TiGa₂ (space group Cmmm) by r2SCAN, from the Fermi surface => mean plasma frequency 3.78 eV
CaTl₃ (space group Pm3̄m) by r2SCAN+rVV10, from the Fermi surface => mean plasma frequency 7.53 eV
Zr₃Ru (space group P4/mmm) by PBE, from the Fermi surface => mean plasma frequency 4.70 eV
Ca6Tl5F2 (space group I4/mmm) by PBE, from the Fermi surface => mean plasma frequency 4.75 eV
Li3SrGeN2 (space group P21/m) by r2SCAN+rVV10, from the Fermi surface => mean plasma frequency 2.93 eV
Hf₂CAs (space group P6₃/mmc) by r2SCAN, from the Fermi surface => mean plasma frequency 4.50 eV
NbMoB₄ (space group Immm) by r2SCAN, from the Fermi surface => mean plasma frequency 6.55 eV
Ca₂Ga₂Sb (space group R3̄m) by r2SCAN, from the Fermi surface => mean plasma frequency 3.57 eV
Zr₂TcH₆ (space group I4/mmm) by r2SCAN, from the Fermi surface => mean plasma frequency 3.48 eV
ZrTiAs (space group I4/mmm) by r2SCAN+rVV10, from the Fermi surface => mean plasma frequency 3.53 eV
MgHfBi (space group I4/mmm) by r2SCAN, from the Fermi surface => mean plasma frequency 4.46 eV
CaNiSn (space group Pnma) by r2SCAN, from the Fermi surface => mean plasma frequency 3.70 eV